- monoclinic Mo2ThInN5 in P2, no. 3: DFT-r2SCAN unit cell volume 695.5 Å³, number of atoms in the cell 54
- chalcopyrite SnZnP2: DFT-r2SCAN volume of the unit cell (Z = 4) 361.6 Å³
- cubic VAgO3 in Fd-3m, no. 227: SevenNet-0+D3(BJ) (machine-learned potential) unit cell volume 982.2 Å³, number of atoms in the cell 80, volume per atom 12.28 Å³
- Sn2Ge3Si7 in Cm: DFT-r2SCAN unit cell volume 547.3 Å³, number of atoms in the cell 24, volume per atom 22.80 Å³
- orthorhombic Ni3Fe3V2 in Pmmm, no. 47: DFT-r2SCAN (remark: doubtful) unit cell volume (Z = 1) 91.74 Å³
- hexagonal GaInSSe in P-6m2, no. 187: DFT (LDA) cell volume 193.7 Å³, number of formula units Z 2
- orthorhombic ZnNa2Br4 in Pmn21, no. 31: DFT-PBEsol volume of the conventional unit cell 418.3 Å³, number of atoms in the cell 14
- rhombohedral W4C3 in R-3m, no. 166: DFT-r2SCAN unit cell volume (hexagonal axes) 236.6 Å³, number of atoms in the cell 21, volume per atom 11.27 Å³
- monoclinic TiScAs2 in C2/m, no. 12: DFT-r2SCAN unit-cell volume (Z = 8) 607.5 Å³
- CaSnP2 in I-42d: DFT-HSE06 volume of the unit cell (Z = 4) 434.1 Å³, volume per atom 27.13 Å³
- triclinic BiTi4Hf2Sb in P-1, no. 2: DFT-PBEsol unit cell volume 311.6 Å³, number of atoms in the cell 16
- trigonal Ca3Sb2 in P-3m1, no. 164: MACE-MPA-0 (machine-learned potential) (remark: doubtful: it relaxed to a cell whose proportions differ from the given one's by over 8%) cell volume V (5 atoms) 169.5 Å³
- hexagonal Al3CdLa3Ge2 in P-62m, no. 189: HISS+SOC volume of the unit cell (Z = 1) 213.2 Å³
- monoclinic Zr5HfN6 in C2/m, no. 12: DFT-r2SCAN volume of the unit cell (Z = 2) 287.5 Å³
- hexagonal MnRe7B16 in P-6m2, no. 187: DFT-r2SCAN unit-cell volume 214.1 Å³, number of formula units Z 1, volume per atom 8.920 Å³
- Li3SbO4 in P2/c: DFT-HSE06 unit-cell volume (Z = 2) 150.4 Å³